| compound | space group | case | functional | remark | result |
|---|---|---|---|---|---|
| chalcopyrite ZnGeP2 | I-42d | Zn vacancy defect (v_Zn) | r2SCAN with HSE06 band edges | further charges may be stable | E_ZPL (electron capture, initial charge +1) 1.36 eV; reorganisation energy λ for electron capture by a centre of charge +1 0.23 eV; mean phonon energy ħω for electron capture at q = +1 27 meV; lower bound on the Huang–Rhys factor S for electron capture in charge state +1 8.5; configuration-coordinate crossing-point barrier for electron capture by the +1 charge state 1.39 eV; emission maximum assuming radiative electron capture by a center of charge +1 1.13 eV |
| ordered AuBr0.5I0.5 | P42cm | - | r2SCAN+D3(BJ) | - | volume 29.9 Å³ per atom |
| VCo9Al2 | P4/mmm | - | r²SCAN | - | intensity reflection coefficient at 450 nm 56 %; intensity reflection coefficient at 550 nm 59 %; intensity reflection coefficient at 633 nm 65 %; intensity reflection coefficient at 650 nm 66 % |
| Zn2O(SO4) | C2/m | - | r²SCAN | - | C11 100 GPa; C12 45.5 GPa; C13 43.8 GPa; C22 171 GPa; C23 63.4 GPa; C33 119 GPa |
| CdZn2Se3 | Imm2 | - | HSE06 | - | computed minimum direct band gap 1.978 eV |
| SrInF5 | C2/c | (110) surface, ending in F over F and F and, on the other side, ending in F over F and Sr | r²SCAN | - | avg. surface energy γ_s 0.72 J/m^2; occupied surface-state energy relative to the VBM 1.16 eV; tensile surface stress averaged over both faces and all in-plane directions 0.2 N/m |
| MoB3 | R-3m | (0001) surface plane, outermost layer half a plane of Mo, subsurface 3 B | r²SCAN | - | mean in-plane tensile surface stress 1.4 N/m |
| amorphous Hf69Ta31 oxide | - | - | r2SCAN+rVV10 | a learned potential made the glass | ρ 9.13 g/cm^3 |
| Ru4Ni3 | I4/mmm | - | PET-OMat-S (machine-learned potential) | - | lowest Γ-point phonon frequency excluding acoustic modes (imaginary reported as negative) 81.92 cm⁻¹ |
| Ag2MgF4 | Cmmm | - | r²SCAN | - | dE_g/dP -9.4 meV/GPa; computed bandgap volume deformation potential α_V 0.62 eV; computed hydrostatic deformation potential of the lowest direct gap (dE/d ln V) -1.11 eV; bulk modulus B 66.5 GPa |
| SrTiO3(100) on top of NaHoS2(10-14) | - | - | r2SCAN+rVV10 with HSE06 band edges | 4f levels left out | valence band offset (SrTiO3 relative to NaHoS2) -1.81 eV; conduction band offset (SrTiO3 relative to NaHoS2) -1.59 eV |
| CsTiNb2W8Si22N44 | Pm | (010) surface | r²SCAN | - | work function φ 3.36 eV |